First-principles data

Compound & Symmetry & Functional & Result \\
\hline
CoPdSi & F-43m, cubic & GGA-PBE & unit-cell volume (12 atoms) 166.7 Å³ \\
Tl2TaSI5 & I4mm, tetragonal & optB88-vdW & unit-cell volume (18 atoms) 681.4 Å³; volume per atom 37.86 Å³ \\
Ca4Cu8GaGeAs6 & I-42m, tetragonal & GGA-PBEsol & unit-cell volume (40 atoms) 679.6 Å³ \\
Au2SnAs & R-3m, rhombohedral & r²SCAN & unit-cell volume (hexagonal axes) 254.3 Å³; number of atoms in the cell 12 \\